[PBEsol] CaTi₂SnO₆ (calcium titanium tin oxide) (Fm3̄m): unit cell volume (40 atoms) = 465.4 Å³